First-principles data

Q: What does HSE give for NbV4Co (space group F-43m) (remark: doubtful)?
A: The unit cell volume is 338.0 Å³ and the number of atoms in the cell is 24.